First-principles data

Crystal  Symmetry  Theory  Result
Ta3Pb2S6  No. 160  a sum over the Fermi surface (r2SCAN on LDA's structure, without spin-orbit coupling)  ρλ along the worst axis 200.4 10⁻¹⁶ Ω m²; charge-current spin polarization Pj (majority spin positive) 0.0 %
Ga3Rh  No. 136  r2SCAN+D4  ρλ along the worst axis 87.5 10⁻¹⁶ Ω m²; plasma frequency anisotropy ωp,max/ωp,mid 1.5